DFT results

* rock-salt magnesium selenide [Fm-3m, No. 225]: SevenNet-l3i5 (machine-learned potential) cell volume (Z = 4) 167.1 Å³, volume per atom 20.89 Å³
* NaGaS2 [P-6m2, No. 187]: r²SCAN+D3(BJ) cell volume (8 atoms) 194.4 Å³
* MnFeZnAl3 [I4/mmm]: DFT-PBEsol cell volume (24 atoms) 304.8 Å³
* AlIn3Ga2Se4S2 [Cm, No. 8]: PBE+D3(BJ) cell volume 622.0 Å³, number of atoms in the cell 24
* VAgZn2 [P4/mmm, No. 123]: r²SCAN+D3(BJ)-ATM cell volume (Z = 1) 57.26 Å³
* Li2BiNbO6 [P4/m, No. 83]: SevenNet-l3i5 (machine-learned potential) cell volume 126.2 Å³, number of atoms in the cell 10
* MgV3(BO3)2(CO3)2 [P-1, No. 2]: DFT-r2SCAN cell volume 183.8 Å³, number of formula units Z 1
* ZrTeS [P21/m, No. 11]: r²SCAN+rVV10 cell volume 168.8 Å³, number of atoms in the cell 6, volume per atom 28.13 Å³
* TmAuS2 [R-3m, No. 166]: DFT-r2SCAN cell volume (hexagonal axes, Z = 3) 306.4 Å³
* Ru2Co2PtNi [P4/mmm, No. 123]: HSEsol cell volume (Z = 1) 76.15 Å³
* LaTe3 [Cmcm]: rev-vdW-DF2 cell volume 514.2 Å³, number of atoms in the cell 16, volume per atom 32.14 Å³
* Cu2Au2TiO4 [R-3m, No. 166]: r²SCAN+U cell volume (hexagonal axes) 349.9 Å³, number of formula units Z 3
* C7H5As [Pc, No. 7]: r²SCAN+D3(BJ) cell volume 319.8 Å³, number of formula units Z 2
* TiNbMo [Imma, No. 74]: DFT-r2SCAN cell volume 212.1 Å³, number of atoms in the cell 12
* Zr2Ti2PbSb [I4mm, No. 107]: DFT-HSE06 cell volume (Z = 2) 250.1 Å³
* TiS [P-6m2]: r²SCAN+D3(BJ)-ATM cell volume (Z = 1) 29.29 Å³